First-principles data

Cs2 Pb2 S2 Te1 [#12] by r2SCAN shifted to the HSE06 gap + spin-orbit coupling → direct absorption onset at α = 10 μm⁻¹ 1.70 eV, η_max of an ideal 0.5 μm thick solar cell (direct transitions only) 26.3 %